Calculated properties

compound  symmetry  functional  result
W2CO2  P3m1  r2SCAN meta-GGA  density 12.03 g/cc; energy relative to competing phases 61 meV per atom; cohesive energy of the solid 7.12 eV per atom; Fermi-level density of states 0.05 per eV per atom
Ni(NH<sub>3</sub>)<sub>2</sub>Cl<sub>2</sub>  C2/m  r2SCAN+rVV10  density 2.41 g/cc; energy relative to competing phases -21 meV per atom; cohesive energy of the solid 3.51 eV per atom
Hg2UO4  C2/m  r2SCAN+rVV10  density 10.97 g/cc; energy relative to competing phases -23 meV per atom; cohesive energy of the solid 4.70 eV per atom
SrRuPdAs<sub>2</sub>  I-4m2  r2SCAN meta-GGA  density 7.27 g/cc; energy relative to competing phases 99 meV per atom; cohesive energy of the solid 4.30 eV per atom; Fermi-level density of states 0.69 per eV per atom